{"compound": "Cu5In", "space_group": "Cmmm", "method": "GGA-PBEsol", "cell volume V [Å³]": 154.3, "number of atoms in the cell": 12}
{"compound": "Sr2PtZn", "space_group": "P2_1/m, monoclinic", "method": "r²SCAN", "cell volume V [Å³]": 228.9, "number of formula units Z": 2}
{"compound": "PtPdGeSi", "space_group": "Pmn2_1, orthorhombic", "method": "MACE-MPA-0 (machine-learned potential)", "cell volume V [Å³]": 126.3, "number of formula units Z": 2, "volume per atom [Å³]": 15.79}
{"compound": "Rh3F4", "space_group": "P1", "method": "r²SCAN", "cell volume V [Å³]": 930.2, "number of formula units Z": 11}
{"compound": "PdPtAs4", "space_group": "P2_1/c, monoclinic", "method": "GGA-PBEsol", "cell volume V (12 atoms) [Å³]": 214.6}
{"compound": "SnGeTeSe", "space_group": "Pmn2_1, orthorhombic", "method": "r²SCAN+rVV10", "cell volume V [Å³]": 218.6, "number of formula units Z": 2}
{"compound": "MgCdGe", "space_group": "P-62m, hexagonal", "method": "r²SCAN", "cell volume V [Å³]": 185.2, "number of formula units Z": 3}
{"compound": "TaNb2P3", "space_group": "Imm2, orthorhombic", "method": "GGA-PBEsol", "cell volume V [Å³]": 372.7, "number of formula units Z": 4, "volume per atom [Å³]": 15.53}
{"compound": "Na2ThBr6", "space_group": "P-31m, trigonal", "method": "HSE06+D3(BJ)", "cell volume V (Z = 1) [Å³]": 282.9, "volume per atom [Å³]": 31.43}
{"compound": "In3Al2As5", "space_group": "Cm, monoclinic", "method": "SevenNet-0 (machine-learned potential)", "cell volume V [Å³]": 540.2, "number of formula units Z": 2}
{"compound": "NbSiAs", "space_group": "P4/nmm, tetragonal", "method": "MS1", "cell volume V (Z = 2) [Å³]": 95.95}
{"compound": "SrIrRhO6", "space_group": "P312", "method": "DFT-LDA", "remark": "doubtful", "cell volume V (9 atoms) [Å³]": 117.7}
{"compound": "Pb3Si3CGe5", "space_group": "P3m1, trigonal", "method": "GGA-PBEsol", "cell volume V [Å³]": 287.1, "number of formula units Z": 1}
{"compound": "NaTaN2", "space_group": "R-3m, rhombohedral", "method": "PET-OMat-S (machine-learned potential)", "cell volume V (hexagonal axes) [Å³]": 146.1, "number of atoms in the cell": 12}